compound  space group  system  functional  remark  result
ScZr<sub>3</sub>  Imm2  -  r2SCAN  -  Fermi-level density of states 0.77 per eV per atom
Sr<sub>2</sub>NiSn<sub>6</sub>  P-3m1  -  r2SCAN  -  Fermi-level density of states 0.42 per eV per atom
LaAs<sub>2</sub>P<sub>3</sub>  P2<sub>1</sub>/m  H at an interstitial site (H<sub>i</sub>), at the defect's most favorable μ limit  r²SCAN with HSE06 band edges  -  defect formation energy E^f for a mid-gap Fermi level 1.65 eV
Mg<sub>3</sub>Nb<sub>6</sub>O<sub>11</sub>  P-3m1  -  r2SCAN  -  high-frequency dielectric constant 6.80; wavenumber of the lowest optical phonon at the Γ point 151 cm^-1; ω<sub>max</sub>(Γ) with LO–TO splitting 731 cm^-1
Au<sub>2</sub>Bi  Fd-3m  -  r2SCAN  -  Fermi-level density of states 0.21 per eV per atom
NbSn3S8  C2/m  sheet, 2 layers  optB88-vdW  doubtful: the cells may differ in a second way, such as a distortion that only some of them made, so their differences needn't come from the stated change  cleavage energy 0.38 J m⁻²
Pr<sub>12</sub>Ni<sub>6</sub>Bi  Im-3  face: (1 0 0)  a learned potential, on slabs that it relaxed and DFT didn't  -  ⟨γ⟩_Wulff (MLIP-relaxed slabs, not DFT-relaxed) 1.15 J m⁻²; percentage area of the dominant form in the equilibrium habit, from slabs optimised with a machine-learned interatomic potential and not DFT 40 %; flatness of the Wulff polyhedron based on surface slabs relaxed only with a machine-learned force field 1; elongation of the equilibrium crystal shape from slabs relaxed with a machine-learned potential rather than DFT 1; ECS sphericity from MLFF-relaxed slabs without DFT relaxation 0.98; area fraction of {100} facets in the Wulff shape (MLIP-relaxed slabs, no DFT relaxation) 7.2 %
TiZrO4  C2/m  +1.5% uniaxial strain along [001]  PBEsol  doubtful  m<sub>e</sub>* 3.55 m₀
ordered In<sub>0.25</sub>Al<sub>0.75</sub>As  P-43m  (210) slab, terminated by a half layer of InAl, with As beneath, from the bulk band edges  HSE06  -  surface IP 5.67 eV
HfAl<sub>2</sub>  I4<sub>1</sub>/amd  -  r2SCAN  -  Fermi-level density of states 0.24 per eV per atom
YScMg<sub>6</sub>  P4/mmm  -  r2SCAN  -  first-neighbor distance r(Mg–Mg) 3.08 Å; first-neighbor distance r(Sc–Mg) 3.08 Å; first-neighbor distance r(Y–Mg) 3.17 Å
Pd<sub>3</sub>Al<sub>2</sub>  I4/mmm  -  PBEsol  -  lowest optical-branch frequency at the BZ center (negative for an imaginary mode) 99.62 cm^-1
YBiTe<sub>3</sub>  R3m  -  r²SCAN and r²SCAN+rVV10  -  high-frequency dielectric constant 13.2; ε<sub>ionic</sub> 17.5; refractive index 3.63; linear birefringence 0.519; normal-incidence reflectance below the band gap 0.323; electronic polarisability 33.1 Å³ per formula unit
Sc<sub>8</sub>CTe<sub>3</sub>S<sub>3</sub>  R-3m  -  r2SCAN  -  Re(ε) at 633 nm 1.8; imaginary dielectric function ε<sub>2</sub>(633 nm) 8.2
SrLa<sub>2</sub>Se<sub>4</sub>  I-42d  -  r²SCAN+rVV10  -  atomic volume 27.1 Å3/atom
WPtAg  P4/nmm  biaxial ε<sub>∥</sub> = +2.4%, (001) plane  optB88-vdW  -  D(E) averaged from about 0.2 eV below to about 0.2 eV above E<sub>F</sub> 0.423 states/eV per atom; E<sub>strained</sub> − E<sub>unstrained</sub> 18.52 meV/atom; half-trace of the in-plane stress tensor (compression negative) 7.125 GPa